- Cu₃Be₂H (I4̄m2): r2SCAN meta-GGA volume of the unit cell (Z = 2) 108.0 Å³, volume per atom 9.000 Å³
- rutile tantalum dioxide: optB86b-vdW volume of the unit cell (6 atoms) 70.86 Å³, volume per atom 11.81 Å³
- ZnAl₂SnN₄ (I4̄2m): PET-MAD-S 1.6 (machine-learned potential) cell volume V (Z = 2) 189.5 Å³
- Tl₂SrTe₂ (P3̄m1): rev-vdW-DF2 unit cell volume 190.2 Å³, number of atoms in the cell 5
- Sr₂Zn₃As₂O₂ (I4/mmm): SevenNet-0 (machine-learned potential) unit-cell volume (Z = 2) 328.9 Å³
- In₆P₅As (C222): DFT (PBE) cell volume V (24 atoms) 646.7 Å³
- Nb₄ZnGaC₂ (P6̄m2): HSE06 hybrid DFT unit cell volume 115.4 Å³, number of atoms in the cell 8
- K₂NaInSb₂ (Cmce): r2SCAN+rVV10 volume of the conventional unit cell 1597 Å³, number of atoms in the cell 48
- BaMg3Ge2 (C2/m): r2SCAN meta-GGA cell volume V 884.2 Å³, number of atoms in the cell 36, volume per atom 24.56 Å³
- CsBa5Ta4Nb2O18 (P4/mmm): r2SCAN meta-GGA unit-cell volume (30 atoms) 412.8 Å³
- MgZn₄S₂Se₃ (R3m): PET-OMAD-S+D3(BJ) (machine-learned potential) unit-cell volume (hexagonal axes) 633.0 Å³, number of atoms in the cell 30, volume per atom 21.10 Å³
- LaGe₂TaO₈ (I4̄): r2SCAN+D3(BJ)-ATM cell volume V (Z = 2) 269.9 Å³, volume per atom 11.25 Å³
- Sn₂Ge (Fm3̄m): SevenNet-0 (machine-learned potential) volume of the conventional unit cell 338.9 Å³, number of atoms in the cell 12, volume per atom 28.24 Å³
- VPbO2 (R-3m): BEEF-vdW volume of the unit cell (hexagonal axes) 181.3 Å³, number of formula units Z 3
- Y₄FeZn₃ (P4/mmm): HSEsol (remark: doubtful: the cell isn't fully relaxed) conventional cell volume (Z = 1) 178.3 Å³, volume per atom 22.29 Å³
- ScGa₃O₆ (R3): r2SCAN meta-GGA unit cell volume (hexagonal axes, Z = 3) 304.1 Å³